Calculated properties

When Ga3Al3As4Sb2 [Cm] is calculated with PBEsol, the unit cell volume is 593.7 Å³ and the number of atoms in the cell is 24.

We ran LDA on NbSc₄Ge₃ [I4/mcm] and found that its unit cell volume is 572.2 Å³, its number of atoms in the cell is 32 and its volume per atom is 17.88 Å³.

When Sn3Se4 [Pbam] is calculated with r²SCAN, the unit cell volume is 431.3 Å³, the number of formula units Z is 2 and the volume per atom is 30.81 Å³.

When Bi₄SeS₂ [R-3m] is calculated with rVV10, the unit cell volume (hexagonal axes) is 633.9 Å³ and the number of atoms in the cell is 21.

We ran r²SCAN on Os₅Ta₄Gd [P2/m] and found that its unit cell volume is 168.4 Å³ and its number of atoms in the cell is 10.

We ran r²SCAN on AgRh5Se8 [F-43m] and found that its unit cell volume is 1145 Å³ and its number of atoms in the cell is 56.

We ran PBE on AgSmGe [P6₃mc] and found that its unit cell volume is 133.8 Å³, its number of atoms in the cell is 6 and its volume per atom is 22.30 Å³.

When BiPbO₂Cl [Cmcm] is calculated with r²SCAN+rVV10, the unit cell volume (20 atoms) is 385.2 Å³ and the volume per atom is 19.26 Å³.

When GaZn₂Te₃I [Cm] is calculated with r²SCAN, the unit cell volume is 441.8 Å³ and the number of atoms in the cell is 14.

We ran r²SCAN on UCu₄O₅ [I4/m] and found that its unit cell volume is 236.5 Å³ and its number of formula units Z is 2.

When GaSc₅Y₂N₈ [P4/mmm] is calculated with r²SCAN, the unit cell volume (16 atoms) is 193.1 Å³.

When RbPtAuS2 [C2/m] is calculated with r²SCAN+rVV10, the unit cell volume (Z = 4) is 487.8 Å³.

When Sn₇C₃ [Cm] is calculated with PET-OMAD-S (machine-learned potential), the unit cell volume (20 atoms) is 471.3 Å³.

When Cr₃FeS₆ [P31m] is calculated with r²SCAN, the unit cell volume is 184.0 Å³, the number of formula units Z is 1 and the volume per atom is 18.40 Å³.

When RuCoFe₆ [R-3m] is calculated with r²SCAN, the unit cell volume (hexagonal axes) is 288.0 Å³ and the number of formula units Z is 3.

We ran PBEsol on InBBi₂ [R3m] and found that its unit cell volume (hexagonal axes) is 318.3 Å³, its number of atoms in the cell is 12 and its volume per atom is 26.53 Å³.

When InCr(BO3)2 [R-3] is calculated with r²SCAN+U, the unit cell volume (hexagonal axes) is 286.5 Å³ and the number of atoms in the cell is 30.

When Ga2Ge2O7 [Fd-3m] is calculated with r²SCAN+D3(BJ), the unit cell volume is 835.0 Å³ and the number of formula units Z is 8.

When LiAlC₂O₆ [R-3] is calculated with HSE06, the unit cell volume (hexagonal axes) is 263.1 Å³ and the number of atoms in the cell is 30.

When GeSi₃O₈ [C2/m] is calculated with r²SCAN, the unit cell volume is 196.0 Å³, the number of formula units Z is 2 and the volume per atom is 8.167 Å³.

When Zn₃SrBa₃H₁₄ [P31m] is calculated with SevenNet-l3i5 (machine-learned potential), the unit cell volume (Z = 1) is 284.6 Å³.

We ran r²SCAN+D3(BJ) on Ga₂InTe₃ [Cm] and found that its unit cell volume is 775.0 Å³, its number of formula units Z is 4 and its volume per atom is 32.29 Å³.

When Os₂MnZr₃ [P-3m1] is calculated with r²SCAN, the unit cell volume is 107.5 Å³ and the number of formula units Z is 1.

When VTlCs₂Se₄ [I-42m] is calculated with HSE06, the unit cell volume (16 atoms) is 587.6 Å³ and the volume per atom is 36.72 Å³.

We ran r²SCAN on Al₂GeO₆H₂ [C2/c] and found that its unit cell volume is 391.6 Å³ and its number of formula units Z is 4.

When CuAgO [Cmme] is calculated with PBEsol, the unit cell volume (12 atoms) is 175.6 Å³.

When Sc6S5 [C2/m] is calculated with r²SCAN, the unit cell volume (Z = 2) is 410.6 Å³ and the volume per atom is 18.66 Å³.

We ran r²SCAN on Al₃Cu₂Sr [P6/mmm] and found that its unit cell volume is 107.4 Å³, its number of formula units Z is 1 and its volume per atom is 17.91 Å³.

When α-PbO2-type TiO₂ is calculated with r²SCAN, the unit cell volume (Z = 4) is 123.2 Å³ and the volume per atom is 10.27 Å³.

We ran PBEsol on Zn₅S₄Se [I-4m2] and found that its unit cell volume is 395.5 Å³ and its number of atoms in the cell is 20.

When CO₂ [C2/c] is calculated with PET-OMat-S (machine-learned potential), the unit cell volume is 192.3 Å³, the number of atoms in the cell is 24 and the volume per atom is 8.012 Å³.

We ran PBEsol on Al₂CdO₄ [Imma] and found that its unit cell volume (28 atoms) is 295.9 Å³.